Calculated properties

At the r2SCAN level, SrCaGa2N2 (P4mm, tetragonal) shows an electrons per atom (filled shells, Ga 4s) of 1.1, a band centre from the Fermi level (filled shells, Ga 4s) of -5.90 eV, an electrons per atom (filled shells, Ga 4p) of 1.7, a band centre from the Fermi level (filled shells, Ga 4p) of -3.17 eV, an electrons per atom (filled shells, N 2p) of 4.5 and a band centre from the Fermi level (filled shells, N 2p) of -2.24 eV.

At the r2SCAN + SOC level, positive charge carriers (holes) in sodium pyrosulphate (P-1, triclinic) (remark: The holes are so heavy that they may hop rather than move in bands, which the calculation assumes) shows a Seebeck coefficient at 900 K (doping 1e+18 per cm³) of 808 μV/K, a Seebeck coefficient at 900 K (doping 1e+19 per cm³) of 610 μV/K, a Seebeck coefficient at 900 K (doping 1e+20 per cm³) of 412 μV/K and a Seebeck coefficient at 900 K (doping 1e+21 per cm³) of 212 μV/K.

According to r2SCAN, L21 GdAg2In (remark: metallic, and in good metals electrons carry most of the heat) has a bulk over shear modulus of 3.16, a longitudinal sound speed of 3.53 km/s, a transverse sound speed of 1.66 km/s, a mean sound speed of 1.87 km/s, a Debye temperature of 201 K and a minimum lattice thermal conductivity of 0.49 W/(m K).

According to r2SCAN with HSE06 band edges, Ge(110) with an YSb overlayer (remark: this method failed its lab check) has an electron barrier of 0.55 eV and a hole barrier of 0.11 eV.

At the r2SCAN level, K3NaP2O6F2 (P-3m1, trigonal) shows an elastic constant (C11) of 73.9 GPa, an elastic constant (C12) of 25.5 GPa, an elastic constant (C13) of 14.4 GPa, an elastic constant (C33) of 82.5 GPa, an elastic constant (C44) of 9.4 GPa and an elastic constant (C14) of -3.3 GPa.

According to r2SCAN+U, La2MgMnO6 (R-3, rhombohedral) (remark: without LO-TO splitting) has a highest zone-center phonon frequency of 720 cm-1.

According to r2SCAN+U shifted to the HSE06 gap, Cu2NiF6 (C2/m) has a refractive index at 589 nm (at 35° from a) of 1.52, a refractive index at 589 nm (at 40° from c) of 1.60 and a refractive index at 589 nm (along b) of 1.63.

At the r2SCAN+rVV10 level, the monoclinic ZrTe3(10-1)/orthorhombic P(010) interface shows a shortest distance across of 3.19 Å and an interface dipole of 0.11 eV.

According to PBEsol, Vac_Se× in Rb5RhSeO2 (P4/mmm, tetragonal) (vs. pure elements, 36 atoms/cell) has a formation energy of 3.7 eV.

According to r2SCAN, TiIr2Be (Fm-3m, cubic) has a colour CIELAB (L*) of 80, a colour CIELAB (a*) of -2, a colour CIELAB (b*) of 8 and a colour CIELAB (C*) of 8.

According to r2SCAN+rVV10, magnesium metaborate (C2/c, monoclinic) has a calculated smallest direct gap of 7.943 eV.

According to r2SCAN, Pb2O3 (P21/c) (+1% uniaxial strain along [100]) has a lattice constant a of 7.677 Å, a lattice constant b of 5.658 Å, a lattice constant c of 7.862 Å, a density of 9.777 g/cm³, a mean distance to the nearest neighbour of 2.185 Å and a shortest distance from Pb to its first shell of neighbours of 2.119 Å. As measured, unstrained Pb2O3 (monoclinic, P21/c) has a density of 10.05 g/cm³.

At the DSH level, MgZnSeTe (R3m, rhombohedral) ((0001) plane strained biaxially by +1.6%, remaining dimensions unchanged) shows a calculated band gap of 2.8 eV.

According to r2SCAN, Ba4InO (I4_1/a, tetragonal) has a quadrupole coupling size (In) of 221 MHz, a highest NQR line (In) of 36.8 MHz, a field gradient Vzz (O) of 0.65 ×10²¹ V/m², a field gradient's asymmetry (O) of 0.00, a quadrupole coupling size (O) of 0.402 MHz and a highest NQR line (O) of 0.121 MHz.

According to r2SCAN+rVV10, GeNb3Te6 (Pnma, orthorhombic) has a shear modulus of 25 GPa and a Young's modulus of 61 GPa.

According to r2SCAN, K3IrO4 (I4/mmm) has a sizes of spin moments (with spin-orbit coupling, Ir) of 0.62 μB, a sizes of spin moments (with spin-orbit coupling, O) of 0.21 μB and a net spin moment (with spin-orbit coupling) of 1.88 μB per formula unit.

According to r2SCAN with HSE06 band edges, H_i in Cu2MoO4 (Fddd, orthorhombic) has a unpaired electrons (charge +1) of 0.00, a unpaired electrons (charge 0) of 1 and a unpaired electrons (charge -1) of 0.00.

At the r2SCAN+rVV10 level, non-crystalline 66SnO2-34ZnO (mol%) (remark: a learned potential made the glass) shows a density of 6.337 g/cm³, a Young's modulus of 127.621 GPa, a mean coordination of the cations of 5.405, a mean bond length of 2.050 Å and a formation energy of -1.712 eV/atom.

According to r2SCAN, Ru2SnSi (P4/mmm, tetragonal) has an electrons per atom (filled shells, Si 3p) of 2.5 and a band centre from the Fermi level (filled shells, Si 3p) of -4.89 eV.

According to r2SCAN, Y10RuIn3 (P6_3/mmc, hexagonal) has a states at the Fermi level per eV per atom of its element (Y 4d) of 0.80, a states at the Fermi level per eV per atom of its element (Ru 4d) of 0.17, a states at the Fermi level per eV per atom of its element (In 5s) of 0.021 and a states at the Fermi level per eV per atom of its element (In 5p) of 0.42.

At the SCAN+rVV10 level, Lu2Sc2S4Br3Cl (Fmm2, orthorhombic) (remark: doubtful: the cell isn't fully relaxed) shows a mean electron effective mass of 1.64 m_e.

According to r2SCAN+rVV10, VO(S2O7)(SO4) (P-1) has an elastic constant (C45) of -4.2 GPa, an elastic constant (C46) of -2.3 GPa and an elastic constant (C56) of -0.2 GPa.

At the r2SCAN+rVV10 with HSE06 band edges level, the Co(0001)/scheelite-structured PbWO4(001) interface shows an electron barrier of 1.45 eV.

According to r2SCAN+rVV10, Y2Sb2O (C2/m) has a plasma frequency of 1.97 eV, a rms Fermi velocity of 4.56 ×10⁵ m/s, a resistivity times mean free path of 61.8 ×10⁻¹⁶ Ω m², a lowest plasma frequency of 0.78 eV, a highest plasma frequency of 2.56 eV and a resistivity times mean free path along best axis of 39.7 ×10⁻¹⁶ Ω m².